DFT (PBEsol) run on MoP (molybdenum phosphide) (space group P-6m2, no. 187) finished: entropy S at T = 298.15 K = 40.98 J/(mol K)
PET-OMAD-S (machine-learned potential) run on hexagonal close-packed technetium (Tc) finished: entropy S at T = 298.15 K = 32.48 J/(mol K)
DFT (PBEsol) run on SiC (silicon carbide) (space group P3m1, no. 156) finished: entropy S at T = 298.15 K = 18.590 J/(mol K) [measured: SiC (phase not stated): standard entropy 16.61 J/(mol K) (298.15 K)]
DFT (PBEsol) run on KLiTe (space group P4/nmm, no. 129) finished: entropy S at T = 298.15 K = 113.64 J/(mol K)
DFT (PBEsol) run on Ru (ruthenium), P = 1.5 GPa finished: entropy S at T = 298.15 K = 27.27 J/(mol K) [measured: Ru (P63/mmc) at ambient pressure: standard entropy 6.839 cal/(mol K) (298.15 K)]
DFT (PBEsol) run on TaHfC2 (space group P-3m1, no. 164) finished: entropy S at T = 298.15 K = 89.72 J/(mol K)
PET-OMAD-S (machine-learned potential) run on NbC (niobium carbide) (space group P6_3/mmc, no. 194) finished: entropy S at T = 298.15 K = 33.54 J/(mol K) [measured: NbC (Fm-3m): standard entropy 35.4 J/(mol K) (298 K)]
PET-OMAD-S (machine-learned potential) run on Ga2NP (space group R3m) finished: entropy S at T = 298.15 K = 90.84 J/(mol K)
PET-OMAD-S (machine-learned potential) run on AlB2-type VB2 (space group P6/mmm) finished: entropy S at T = 298.15 K = 31.77 J/(mol K) [measured: standard entropy 30.12 J/(mol K) (298.15 K)]
PET-OMAD-S (machine-learned potential) run on BaGaSiH (space group P3m1, no. 156) finished: entropy S at T = 298.15 K = 111.28 J/(mol K)
DFT (PBEsol) run on anti-CdCl2-type cesium oxide (Cs2O) (space group R-3m, no. 166), P = 3 GPa finished: entropy S at T = 298.15 K = 132.84 J/(mol K) [measured: Cs2O (R-3m) at ambient pressure: standard entropy 35.1 cal/(mol K) (298 K)]
DFT (PBEsol) run on CaBe2As2 (space group P-3m1) finished: entropy S at T = 298.15 K = 121.05 J/(mol K)
DFT (PBEsol) run on CaMg2As2 (space group P-3m1, no. 164) finished: entropy S at T = 298.15 K = 153.95 J/(mol K)
DFT (PBEsol) run on CSi3 (space group P3m1, no. 156) finished: entropy S at T = 298.15 K = 65.56 J/(mol K)
PET-OMAD-S (machine-learned potential) run on WNbSi4 (space group P4/mmm, no. 123) finished: entropy S at T = 298.15 K = 135.72 J/(mol K)
PET-OMAD-S (machine-learned potential) run on θ-Al2Cu (space group I4/mcm), at 6 GPa finished: entropy S at T = 298.15 K = 80.67 J/(mol K)
PET-OMAD-S (machine-learned potential) run on Ti3Al (trititanium aluminide) (space group P6_3/mmc, no. 194), P = 3 GPa finished: entropy S at T = 298.15 K = 101.04 J/(mol K)
PET-OMAD-S (machine-learned potential) run on RuIr (space group P-3m1, no. 164) finished: entropy S at T = 298.15 K = 61.06 J/(mol K)
PET-OMAD-S (machine-learned potential) run on Be (space group P63/mmc) finished: entropy S at T = 298.15 K = 8.968 J/(mol K) [measured: standard entropy 9.54 J/(mol K) (Mg type, 298 K)]
PET-OMAD-S (machine-learned potential) run on TiTaC2 (space group P4/mmm, no. 123) finished: entropy S at T = 298.15 K = 66.52 J/(mol K)
DFT (PBEsol) run on rutile-type silica (SiO2), P = 4 GPa finished: entropy S at T = 298.15 K = 24.771 J/(mol K) [measured: SiO2 (stishovite, P42/mnm) at ambient pressure: standard entropy 6.13 cal/(mol K) (298 K)]
DFT (PBEsol) run on AlB2-type titanium diboride (TiB2), P = 7.5 GPa finished: entropy S at T = 298.15 K = 25.740 J/(mol K) [measured: TiB2 (hexagonal, P6/mmm) at ambient pressure: standard entropy 28.5 J/(mol K) (298 K)]
DFT (PBEsol) run on Pb2CdS3 (space group P-3m1, no. 164) finished: entropy S at T = 298.15 K = 255.00 J/(mol K)
DFT (PBEsol) run on InAlN2 (space group R-3m, no. 166) finished: entropy S at T = 298.15 K = 69.84 J/(mol K)
PET-OMAD-S (machine-learned potential) run on wurtzite zinc selenide (ZnSe) finished: entropy S at T = 298.15 K = 72.80 J/(mol K) [measured: ZnSe (F-43m): standard entropy 16.8 cal/(mol K) (298 K)]
DFT (PBEsol) run on CdZn2S2Te (space group P3m1, no. 156) finished: entropy S at T = 298.15 K = 216.90 J/(mol K)
PET-OMAD-S (machine-learned potential) run on InAlSb2 (space group P3m1, no. 156) finished: entropy S at T = 298.15 K = 157.36 J/(mol K)
DFT (PBEsol) run on D022 niobium trialuminide (NbAl3) (space group I4/mmm, no. 139) finished: entropy S at T = 298.15 K = 88.92 J/(mol K)
DFT (PBEsol) run on BaCu2Se2 (space group I4/mmm) finished: entropy S at T = 298.15 K = 218.60 J/(mol K)
PET-OMAD-S (machine-learned potential) run on NaInO2 (space group R-3m) finished: entropy S at T = 298.15 K = 89.28 J/(mol K)
PET-OMAD-S (machine-learned potential) run on CaMgSi2O6 (calcium magnesium metasilicate) (space group R-3, no. 148) finished: entropy S at T = 298.15 K = 127.9 J/(mol K) [measured: CaMgSi2O6 (diopside, C2/c): standard entropy 142.93 J/(mol K) (298 K)]
PET-OMAD-S (machine-learned potential) run on NaYS2 (sodium yttrium sulfide) (space group R-3m, no. 166) finished: entropy S at T = 298.15 K = 122.80 J/(mol K)